Simulation summary

r2SCAN+rVV10 gives R-3m LiCoO2(10-14) with a P63/mmc PtSn(10-10) overlayer a minimum atom–atom distance between film and substrate of 2.12 angstrom and an interface dipole of 0.295 eV.

r2SCAN+rVV10 gives I-43d Bi4Si3O12(110) with a Pm-3m FeCo(110) overlayer a minimum atom–atom distance between film and substrate of 1.90 angstrom and an interface dipole of 0.245 eV.

r2SCAN+rVV10 predicts that Fm-3m MgO(100) with a Pm-3m TmTl(100) overlayer has a minimum atom–atom distance between film and substrate of 2.32 angstrom and an interface dipole of 2.42 eV.

r2SCAN+rVV10 gives I41/a ZrGeO4(001) with an I4/mcm Fe2B(001) overlayer a minimum atom–atom distance between film and substrate of 1.91 angstrom and an interface dipole of 0.18 eV.